RaMnP2O7 (P-1) by r2SCAN+U => elastic shear modulus 27.4 GPa, Young's modulus 70.7 GPa, Poisson coefficient 0.29, ρ_calc 4.92 g/cm^3, bulk modulus under hydrostatic loading 48.6 GPa, universal anisotropy index A^U 1.5
Y4SbTe2Se (P2/m) by r2SCAN+rVV10 => elastic shear modulus 37.5 GPa, Young's modulus 95.3 GPa, Poisson coefficient 0.27, ρ_calc 6.05 g/cm^3, bulk modulus under hydrostatic loading 69.9 GPa, universal anisotropy index A^U 2.0